Computed values

Q: What does r2SCAN give for GdDyO₂(OH)₂ (Pm)?
A: The net moment without the 4f moments of Dy is 0.00 μB per formula unit.